{"formula": "Y-Ru-Pd compound Y4Ru2Pd", "sg": "No. 166", "xc": "r2SCAN", "unit cell volume (hexagonal axes) [Å³]": 473.3, "number of formula units Z": 3}
{"formula": "ordered ReCoPdGa0.5Al0.5", "sg": "No. 115", "xc": "PET-OMat-S (machine-learned potential)", "unit cell volume [Å³]": 109.3, "number of atoms in the cell": 8}